{"compound": "Ti2NbAl", "space_group": "I4/mmm", "method": "r²SCAN", "formation energy [eV/atom]": -0.24}
{"compound": "rock-salt sodium bromide", "space_group": "Fm-3m", "method": "r²SCAN", "mean electron effective mass [m_e]": 0.32}